1. Ba3TaRu2O9 (space group P4/mmm): SevenNet-l3i5 (machine-learned potential) (remark: not the ground state) conventional cell volume 206.0 Å³, number of formula units Z 1, volume per atom 13.74 Å³